Y-Au-Zn compound Y3Au4Zn2 (Amm2, orthorhombic)
functional: r2SCAN
bulk modulus: 99 GPa

ordered Cd0.5Zn0.5Se (P-4m2, tetragonal)
functional: r2SCAN
bulk modulus: 58 GPa

manganese palladium rhodium sulfide (MnPdRhS4) (Imma, orthorhombic)
functional: r2SCAN
bulk modulus: 103 GPa

ZrTeSe (P63mc, hexagonal)
functional: r2SCAN+rVV10
bulk modulus: 29 GPa

Pu-Pd-In compound Pu2Pd2In (P4/mbm, tetragonal)
functional: r2SCAN
bulk modulus: 84 GPa

zincblende zinc(II) sulfide
functional: r2SCAN
bulk modulus: 78 GPa
experimental value: bulk modulus = 78 GPa (cubic, 293 K, polycrystal average from single-crystal data)

lanthanum iridium zinc germanide (La2Ir4ZnGe3) (P-4m2, tetragonal)
functional: r2SCAN
bulk modulus: 158 GPa

LuPdZn (P-62m)
functional: r2SCAN
bulk modulus: 105 GPa

titanium vanadium germanide (TiV6Ge) (Pm-3, cubic)
functional: r2SCAN
bulk modulus: 179 GPa

Ti8CN3 (Cmmm, orthorhombic)
functional: r2SCAN
bulk modulus: 211 GPa

olivine-type beryllium aluminum oxide
functional: PBE+D3
bulk modulus: 222 GPa
experimental value: bulk modulus = 242 GPa (olivine, single crystal, 300 K, isothermal, K' fixed at 4, natural sample, high-pressure X-ray diffraction)

TaPt9Al2 (P4/mmm)
functional: r2SCAN
bulk modulus: 253 GPa